Calculated properties

r2SCAN predicts that orthorhombic Ca-Mg-In compound CaMgIn (Pnma, orthorhombic) has a resistivity times mean free path along worst axis of 26.6 ×10⁻¹⁶ Ω m².
PET-MAD-S 1.6 (machine-learned potential) predicts that trigonal barium calcium silver phosphide BaCaAg₂P₂ (P-3m1, trigonal) has a formation energy of -0.9 eV per atom.
WC gives L12 Ni3Mn (Pm-3m) (on the lattice of Ni3Pd) (remark: doubtful) a mean Fermi velocity of 2.293 10⁵ m/s.
r2SCAN gives tetragonal Pd-Ga-Sn compound Pd₆GaSn (P4/mmm, tetragonal) a bulk modulus of 171 GPa.
r²SCAN+rVV10 gives F-43m BAs(110) on Fd-3m ZnAl2O4(110) a work of separation of 1.67 J/m², a shortest distance across of 1.44 Å and an interface dipole of 0.40 eV.
HSE06+D3(BJ) predicts that stibnite antimony sulfide ((001)-plane biaxial strain: +4.5%, cell clamped out of plane) has a calculated band gap of 1.7 eV. In the lab, unstrained Sb2S3 (Pnma) shows a band gap of 1.7 eV (0 K).
r2SCAN predicts that tetragonal Pr₂Mn₂O₃Se₂ (I4/mmm, tetragonal) has an isochoric specific heat at 298 K of 0.333 J/(g K).
HSE06 gives monoclinic Cd₄SiSe₆ (Cc, monoclinic) a calculated band gap of 1.8 eV. Experiment gives Cd4SiSe6 (Cc) a band gap of 1.95 eV (monoclinic).
r²SCAN+rVV10 predicts that triclinic rubidium indium sulfide Rb₄In₂S₅ (P-1, triclinic) has a shear modulus of 9.3 GPa, a Young's modulus of 24.5 GPa, a Poisson ratio of 0.31, a density of 3.55 g/cm³, a hydrostatic bulk modulus of 21.1 GPa and a universal anisotropy index of 0.81.
HSE06 predicts that orthorhombic thallium lanthanum silver sulfide TlLa₂AgS₄ (Cmcm, orthorhombic) has a calculated band gap of 2.0 eV.
r²SCAN+rVV10 predicts that monoclinic lithium guanidinate (CH₄LiN₃) (P2₁/c, monoclinic) (remark: without LO-TO splitting) has a highest zone-center phonon of 3471 cm⁻¹.
r2SCAN gives tetragonal Sc-Rh-In-Ga compound Sc₂Rh₄InGa (P4/mmm, tetragonal) a mean Bader charge (Sc) of 1.58 e, a mean Bader charge (Rh) of -0.98 e, a mean Bader charge (In) of 0.40 e and a mean Bader charge (Ga) of 0.34 e.
r2SCAN gives rhombohedral sodium cobalt iridium sulfide Na₄CoIr₃S₈ (R-3m, rhombohedral) an electron effective mass of 0.76 electron masses.
PET-OMat-S (machine-learned potential) gives triclinic Sc-Hf-Zr-Co compound Sc₂HfZr₂Co₂ (P1, triclinic) (uniaxial strain ∥ [100]: +2%) an energy relative to the unstrained cell of 1.908 meV/atom and a uniaxial stress, positive in tension of 1.613 GPa.
r²SCAN+rVV10 gives non-crystalline O-Al-Si (25 at.% Al and 12.5 at.% Si, balance O) (remark: a learned potential made the glass) a Cahill-Pohl minimum thermal conductivity at 300 K of 1.3 W/(m K), a Cahill-Pohl minimum thermal conductivity at high temperature of 1.7 W/(m K), a longitudinal speed of sound of 7.27 km/s and a transverse speed of sound of 4.14 km/s.
r²SCAN+rVV10 gives non-crystalline Hf₀.₆₄Al₀.₃₆O₁.₈₂ (remark: a learned potential made the glass) a density of 7.64 g/cm³.